Calculated properties

Formula & Symmetry & System & Theory & Remark & Result & measured \\
\hline
Rb$_2$PtP$_2$ & Cmcm, #63 & - & GGA-PBE & - & calculated smallest direct gap 0.85 eV & - \\
4H-GaSe & - & isolated sheet, 1 layer & PBE+D4 & - & cleaving energy 0.35 J m-2 & - \\
TiWC & P3m1, #156 & -1% biaxial strain in the (10-10) plane & r²SCAN & - & electronic DOS in a window of about ±0.2 eV centered on the Fermi energy 0.250 states/eV per atom; avg. Fermi velocity v$_F$ 2.364 10⁵ m/s; strain energy per atom 4.135 meV/atom; average in-plane stress (tensile positive) -5.095 GPa & - \\
AlBN$_2$ & R3m, #160 & +0.8% biaxial strain in the (0001) plane & optB88-vdW & - & strain energy per atom 1.805 meV/atom; average in-plane stress (tensile positive) 4.298 GPa & - \\
CaSeO$_4$ & P6$_2$22, #180 & on the lattice of CaSO4 & GGA-PBEsol & - & calculated smallest valence-to-conduction band gap at the same k-point 4.083 eV & - \\
ordered Ga$_{0.5}$Al$_{0.5}$N & Cm, #8 & +2% biaxial strain in the (010) plane & GGA-PBE & - & directional harmonic mean hole mass ⟨1/m$_h$*⟩⁻¹ 0.574 m_0; strain energy per atom 10.37 meV/atom; average in-plane stress (tensile positive) 7.425 GPa & - \\
La3AlO & Pm-3m & - & anisotropic Eliashberg theory in r2SCAN & - & superconducting transition temperature from anisotropic Eliashberg theory with the r2SCAN functional 0.0 K & - \\
NbC & P63/mmc & - & r2SCAN, for the best-conducting or the mean polarisation & above a zero of ε1 at 1.10 eV that is too damped to count & lowest plasmon energy (best-conducting or mean polarization) 22.23 eV & - \\
Li$_5$Ni$_6$Cu$_9$ & R$\bar{3}$m, #166 & - & r²SCAN & - & ΔH$_f$ 0.06 eV per atom & - \\
Y(OH)$_3$ & P2$_1$, #4 & - & r²SCAN & - & calculated energy band gap 5.69 eV & - \\
ordered Sn$_{0.5}$Ge$_{0.5}$I$_2$ & Pmm2, #25 & - & r²SCAN & - & m$_h$* along the heaviest direction 1.16 m_0; splitting between the top two valence bands at the VBM 0.77 eV; smallest vertical gap to the next band up among states near the conduction band edge 0.73 eV; smallest separation ΔE$_{min}$ to the next band for near-edge hole states 0.67 eV; magnitude of the exchange splitting of the conduction band edge 0.00 eV; magnitude of the exchange splitting of the valence band edge 0.00 eV & - \\
MgGeN$_2$ & P3m1, #156 & - & GGA-PBEsol & without LO-TO splitting & top zone-centre optical mode 817 cm⁻¹ & - \\
K2S & Fm-3m & at 6 GPa & GGA-PBEsol & - & Poisson's ratio (Hill) 0.412; isotropic aggregate V$_P$ 4.958 km s⁻¹; isotropic aggregate V$_S$ 1.914 km s⁻¹; elastic Debye temperature θ$_D$ 215.6 K & - \\
Pa$_2$O & I4$_1$/amd, #141 & - & r²SCAN & - & ΔH$_f$ -1.70 eV per atom & - \\
HfWRuC & P$\bar{6}$m2, #187 & - & r²SCAN & - & density 14.32 g/cm^3; average nearest-neighbor distance 2.314 Å; lattice constant a 3.054 Å; cell parameter along the c axis 13.65 Å; average nearest-neighbor distance at the 12-coordinate Ru site 2.906 Å & - \\
α-NaOH & Cmcm & - & HSE06+D3 & - & ΔH$_f$ -1.44 eV per atom & formation enthalpy = -425.8 kJ/mol, or -1.471 eV/atom (298 K) \\
wurtzite ZnS & - & +2.25% biaxial strain in the (0001) plane & GGA-PBEsol & - & lowest Γ-point phonon frequency excluding acoustic modes (imaginary reported as negative) 69.13 cm⁻¹ & - \\
K2Y4Cu4Se9 & C2/m & - & r2SCAN+rVV10 & - & modulus of rigidity 31 GPa; E-modulus 78 GPa & - \\
Hf2ZnB2 & Cmmm & - & r²SCAN & - & ΔH$_f$ -0.75 eV per atom & - \\
Gd$_2$MoRu$_3$ & P6$_3$/mmc, #194 & - & r²SCAN & - & density 10.81 g/cm^3; energy relative to competing phases -4 meV/atom; cohesive energy E$_c$ 5.64 eV per atom; density of states at the Fermi level 0.74 per eV per atom & - \\
ScMn$_6$Ge$_6$ & P6/mmm, #191 & - & r²SCAN & - & ΔH$_f$ -0.29 eV per atom & - \\
BAl2P3 & P3m1 & - & GGA-PBEsol & without LO-TO splitting & top zone-centre optical mode 704 cm⁻¹ & - \\
InTeI & P2$_1$/c, #14 & isolated sheet, 1 layer & PBE+D3(BJ) & - & cleaving energy 0.24 J m-2 & - \\
Ni$_2$P$_3$S & P$\bar{1}$, #2 & - & DD-r2SCANH & - & calculated energy band gap 0.72 eV & - \\
ordered InSe$_{0.75}$S$_{0.25}$ & Pm, #6 & isolated sheet, 1 layer & MACE-MPA-0+D3(BJ) (machine-learned potential) & - & cleaving energy 0.29 J m-2 & - \\
full-Heusler ScPd$_2$Pb & - & - & r²SCAN & - & net magnetic moment μ 0.00 μB per atom & - \\
NiAs-type RhTe & - & - & GGA-PBE & - & electronic DOS in a window of about ±0.2 eV centered on the Fermi energy 0.715 states/eV per atom & - \\
NaMnInS$_3$ & R3m, #160 & - & r²SCAN & - & mean atomic volume 21.1 Å³/atom & - \\
Cs$_2$Rb$_2$MoO$_5$ & C2, #5 & - & r²SCAN & - & calculated smallest direct gap 3.58 eV & - \\
Cd knocked out of GaSb at −2.5% strain & - & - & VASP (LDA) & - & minimum recoil energy for displacement 6.78 eV; electron threshold energy for knock-on displacement 274 keV; barrier height for the return path 0.312 eV; relaxation volume of the defect pair -19.4 Å^3 & - \\
Ba$_2$Cu$_2$CoO$_2$S$_2$ & I4/mmm, #139 & - & HSE & - & calculated energy band gap 2.36 eV & - \\
K4MnTe2Cl2 & P42/mmc & - & r2SCAN+rVV10 & - & ΔH$_f$ -1.58 eV per atom & - \\